Calculated properties

When a two-dimensional crystal of TaS2H (space group R3m) (1L nanosheet) is calculated with HSE06+BSE, the binding energy of the lowest zero-momentum exciton is 0.720 eV and the lowest dipole-allowed exciton energy is 3.083 eV. When MoCrB2 (space group I41md) is calculated with r²SCAN, the resistivity–mean free path product along the worst axis is 17.7 ×10⁻¹⁶ Ω m². When Y4MgRu2Cu (space group R-3m) is calculated with r²SCAN, the Drude plasma energy ħΩ_p is 4.29 eV, the RMS Fermi velocity is 4.63 ×10⁵ m/s, the ρ·λ is 13.1 ×10⁻¹⁶ Ω m², the min. plasma freq. is 4.17 eV, the maximum plasma frequency is 4.35 eV and the ρλ product along the best axis is 12.6 ×10⁻¹⁶ Ω m². We ran r²SCAN on Ta4ZnSi (space group I422) and found that its ΔE_f is -0.36 eV/atom.